Within r2SCAN, orthorhombic LiLa₂Sn₆ (Cmmm, No. 65) is found to have an incompressibility of 54 GPa. Within PBEsol, CaO (P63/mmc) is found to have an incompressibility of 111 GPa. Measurements on CaO (Fm-3m) find a bulk modulus of 112.5 GPa (adiabatic). Within r2SCAN, tetragonal Pt₃In (I4/mmm, No. 139) is found to have an incompressibility of 215 GPa. Within r2SCAN, trigonal Mg₂ScN₂H (P-3m1, No. 164) is found to have an incompressibility of 104 GPa.